DFT results

Within r2SCAN meta-GGA, Y2Pt6B in P-3m1 is found to have a V_zz(Y) of -1.06 ×10²¹ V/m², a (V_xx − V_yy)/V_zz at the Y site of 0.00, a V_zz(B) of -0.48 ×10²¹ V/m², a (V_xx − V_yy)/V_zz at the B site of 0.00, a modulus of the boron nuclear quadrupole coupling e²Qq/h of 0.468 MHz and a highest B NQR frequency of 0.234 MHz.

VHfSe₄ in C2/m, No. 12 was studied in r²SCAN+rVV10, where its V_zz(Hf) equals -10.6 ×10²¹ V/m², its (V_xx − V_yy)/V_zz at the Hf site equals 0.74, its modulus of the hafnium nuclear quadrupole coupling e²Qq/h equals 865 MHz, its highest Hf NQR frequency equals 175 MHz, its V_zz(V) equals -2.76 ×10²¹ V/m² and its (V_xx − V_yy)/V_zz at the V site equals 0.83.

Within r2SCAN meta-GGA, Na3Ag2IrO6 in C2/m is found to have a V_zz(Ag) of 5.14 ×10²¹ V/m² and a (V_xx − V_yy)/V_zz at the Ag site of 0.53.

Sr3InAs3 in Pnma was studied in r²SCAN+rVV10, where its V_zz(In) equals -2.43 ×10²¹ V/m², its (V_xx − V_yy)/V_zz at the In site equals 0.87, its modulus of the indium nuclear quadrupole coupling e²Qq/h equals 45.3 MHz and its highest In NQR frequency equals 7.07 MHz.

Within r²SCAN+U+rVV10, NiCa₂O₃Br in P4/nmm, No. 129 is found to have a V_zz(Br) of 1.92 ×10²¹ V/m², a (V_xx − V_yy)/V_zz at the Br site of 0.00, a modulus of the bromine nuclear quadrupole coupling e²Qq/h of 14.4 MHz and a highest Br NQR frequency of 7.18 MHz.

Within r²SCAN+rVV10, Ba₃Br₅Cl in C2/c, No. 15 is found to have a V_zz(Cl) of -0.095 ×10²¹ V/m², a (V_xx − V_yy)/V_zz at the Cl site of 0.63, a modulus of the chlorine nuclear quadrupole coupling e²Qq/h of 0.187 MHz and a highest Cl NQR frequency of 0.100 MHz.

Within r²SCAN+rVV10, Zr₃HfS₈ in R3̄m, No. 166 is found to have a V_zz(Hf) of -1.41 ×10²¹ V/m², a (V_xx − V_yy)/V_zz at the Hf site of 0.00, a modulus of the hafnium nuclear quadrupole coupling e²Qq/h of 115 MHz, a highest Hf NQR frequency of 24.5 MHz, a V_zz(Zr) of -0.50 ×10²¹ V/m² and a (V_xx − V_yy)/V_zz at the Zr site of 0.75.

Zn₂LaBaGe₂ in P3̄m1, No. 164 was studied in r2SCAN meta-GGA, where its V_zz(Ge) equals -3.30 ×10²¹ V/m², its (V_xx − V_yy)/V_zz at the Ge site equals 0.00, its modulus of the germanium nuclear quadrupole coupling e²Qq/h equals 15.7 MHz and its highest Ge NQR frequency equals 2.61 MHz.

Within r²SCAN+U, VNbRa₂O₆ in I4/mmm, No. 139 is found to have a V_zz(Ra) of 1.96 ×10²¹ V/m², a (V_xx − V_yy)/V_zz at the Ra site of 0.00, a V_zz(Nb) of -4.35 ×10²¹ V/m², a (V_xx − V_yy)/V_zz at the Nb site of 0.00, a modulus of the niobium nuclear quadrupole coupling e²Qq/h of 33.7 MHz and a highest Nb NQR frequency of 5.61 MHz.

Within r2SCAN meta-GGA, In₂PtCoLa₆ in P1̄, No. 2 is found to have a V_zz(Co) of -14.1 ×10²¹ V/m², a (V_xx − V_yy)/V_zz at the Co site of 0.17, a modulus of the cobalt nuclear quadrupole coupling e²Qq/h of 143 MHz, a highest Co NQR frequency of 30.6 MHz, a V_zz(In) of -3.65 ×10²¹ V/m² and a (V_xx − V_yy)/V_zz at the In site of 0.52.

Within r2SCAN meta-GGA, AuScY₂O in P4/mmm, No. 123 is found to have a V_zz(O) of -0.08 ×10²¹ V/m², a (V_xx − V_yy)/V_zz at the O site of 0.00, a modulus of the oxygen nuclear quadrupole coupling e²Qq/h of 0.048 MHz and a highest O NQR frequency of 0.014 MHz.

FeCoNi₄S₈ in F4̄3m, No. 216 was studied in r2SCAN meta-GGA, where its V_zz(Ni) equals -1.83 ×10²¹ V/m², its (V_xx − V_yy)/V_zz at the Ni site equals 0.00, its modulus of the nickel nuclear quadrupole coupling e²Qq/h equals 7.17 MHz, its highest Ni NQR frequency equals 3.59 MHz, its V_zz(Co) equals 0.00 ×10²¹ V/m² and its V_zz(Fe) equals 0.00 ×10²¹ V/m².